{"compound": "Cr4N", "space_group": "Fdd2", "method": "PBEsol+DMFT", "γel [mJ/(mol K²)]": 19.840}
{"compound": "Ru2Ir2Co3", "space_group": "Cm", "method": "PBEsol+DMFT", "γel [mJ/(mol K²)]": 52.066}
{"compound": "AgO6PdPt2", "space_group": "#65", "system": "ε_biax = +1.6% in the (001) plane", "method": "PBEsol+DMFT", "γel [mJ/(mol K²)]": 13.88}
{"compound": "ordered NiS0.5Se0.5", "space_group": "#115", "method": "PBEsol+DMFT", "γel [mJ/(mol K²)]": 7.422}
{"compound": "RuRhZnSn", "space_group": "F-43m", "method": "PBEsol+DMFT", "γel [mJ/(mol K²)]": 3.256}
{"compound": "InPd3", "space_group": "#221", "method": "PBEsol+DMFT", "γel [mJ/(mol K²)]": 4.748}
{"compound": "GdNi4In", "space_group": "F-43m", "method": "PBEsol+DMFT", "γel [mJ/(mol K²)]": 13.410}
{"compound": "HfNbTe6Zr", "space_group": "#156", "system": "ε_biax = -1.6% in the (0001) plane", "method": "PBEsol+DMFT", "γel [mJ/(mol K²)]": 12.483}
{"compound": "NbRh2Zn", "space_group": "Immm", "method": "PBEsol+DMFT", "γel [mJ/(mol K²)]": 7.812}
{"compound": "TiCrAlC", "space_group": "P-6m2", "system": "(11-20) surface, 5.8 Å film", "method": "PBEsol+DMFT", "γel [mJ/(mol K²)]": 6.488}
{"compound": "Al4HfTi2", "space_group": "#139", "method": "PBEsol+DMFT", "γel [mJ/(mol K²)]": 14.161}
{"compound": "HfZrTi2N4", "space_group": "Pmmm", "method": "PBEsol+DMFT", "γel [mJ/(mol K²)]": 9.232}
{"compound": "IrNi5", "space_group": "P-62m", "system": "+0.75% biaxial strain in the (0001) plane", "method": "PBEsol+DMFT", "γel [mJ/(mol K²)]": 53.202}
{"compound": "CoCu3Ir4Sr8", "space_group": "#160", "method": "PBEsol+DMFT", "γel [mJ/(mol K²)]": 67.09}
{"compound": "W2Co3PtNi2", "space_group": "Pmm2", "method": "PBEsol+DMFT", "γel [mJ/(mol K²)]": 18.424}
{"compound": "Fe2Mn", "space_group": "#71", "method": "PBEsol+DMFT", "remark": "not the ground state", "γel [mJ/(mol K²)]": 25.515}